Crystal, Symmetry, Functional, La-site μ_spin magnitude (incl. SOC) [μ_B], Total spin magnetization with SOC [μB per formula unit]
CaLaBi intermetallic, "I4/mmm, tetragonal", r2SCAN+rVV10, 0.26, 0.47